DFT results

trigonal Nb3WMn8 in #156 by GGA-PBEsol -> density of states within about 0.4 eV of the Fermi level 1.419 states/eV per atom
trigonal Mo3Se4S2 in #156, hole carriers by r2SCAN + spin-orbit coupling (remark: The undoped crystal's own electrons and holes change the coefficient by 10 μV/K or more up to 10¹⁸ per cm³ at 600 K and up to 10¹⁹ at 900 K, and the second set's often at heavier doping and lower temperature too. Those values, of which some even have their sign reversed, hang on the gap, and on giving electrons and holes the same relaxation time. r2SCAN usually makes a gap too narrow. HSE06 gives these bands a gap of 0.83 eV) -> Seebeck coefficient at 300 K (doping 1e+18 per cm³) 507 μV/K, Seebeck coefficient at 300 K (doping 1e+19 per cm³) 313 μV/K, Seebeck coefficient at 300 K (doping 1e+20 per cm³) 148 μV/K, Seebeck coefficient at 300 K (doping 1e+21 per cm³) 51 μV/K
orthorhombic Ba3PdAu in #38 by r²SCAN -> resistivity times mean free path along worst axis 67.8 ×10⁻¹⁶ Ω m²
triclinic ordered Mg2In2.5Ga0.5 in #2 by r²SCAN -> mean Bader charge (Mg) 1.43 e, mean Bader charge (In) -0.96 e, mean Bader charge (Ga) -0.93 e
trigonal Mg3Pt2 in #164 by r²SCAN -> states at Fermi level with spin-orbit coupling 0.40 per eV per atom, cohesive energy with spin-orbit coupling 3.80 eV/atom
Rh5Ge3, slab cut parallel to the (100) plane, ~14 Å thick, outermost Rh replaced by Pd by optPBE-vdW -> computed band gap 0.00 eV
orthorhombic Y3CoO6 in #36, (1 0 0)-oriented surface, outermost layer a half-occupied layer of O, subsurface Y, a half-occupied layer of O and YCoO2 by r2SCAN+U -> tensile surface stress averaged over directions -0.5 N/m
monoclinic Sr3Ge3Si in #12 by r²SCAN -> interband ε2 (3 eV) 15, interband ε2 (5 eV) 6.9
monoclinic Mn2PtAu4 in #12 by r²SCAN -> sizes of spin moments (with spin-orbit coupling, Mn) 4.19 μB, sizes of spin moments (with spin-orbit coupling, Pt) 0.14 μB, net spin moment (with spin-orbit coupling) 8.69 μB per formula unit
orthorhombic Ti3FeIr2GaAl2 in #38 by r²SCAN -> electrons per atom (filled shells, Ti 3d) 2.8, band centre from the Fermi level (filled shells, Ti 3d) -2.08 eV, electrons per atom (filled shells, Fe 3d) 6.9, band centre from the Fermi level (filled shells, Fe 3d) -2.18 eV, electrons per atom (filled shells, Ir 5d) 8.0, band centre from the Fermi level (filled shells, Ir 5d) -3.25 eV
triclinic C10H8N2O2Se in #2 by HSE06+D3(BJ) -> volume 10.5 Å³/atom
triclinic C27H29NO6S in #1 by r2SCAN+rVV10 -> elastic constant (C24) 1.3 GPa, elastic constant (C25) -1.0 GPa, elastic constant (C26) -0.4 GPa, elastic constant (C34) -1.7 GPa, elastic constant (C35) -2.0 GPa, elastic constant (C36) 2.3 GPa